Simulation summary

Within a learned potential, harmonic, on a structure that the potential relaxed and DFT didn't, K2Mg3S4 (P2/c) (element: K) is found to have a minimum optical mode frequency at Γ from a machine-learning force field (MLFF, imaginary modes negative) of 48 cm^-1, a MLIP highest zone-center phonon frequency without the non-analytical correction of 429 cm^-1, a lowest cell-doubling zone-boundary phonon frequency (MLIP, imaginary modes shown as negative) of 12 cm^-1, a frequency of the most unstable phonon mode with a machine-learned interatomic potential (negative, or 0 if all modes are stable) of 0 cm^-1, a maximum phonon frequency (machine-learning potential) of 448 cm^-1 and a MLIP-predicted mean phonon wavenumber of 210 cm^-1.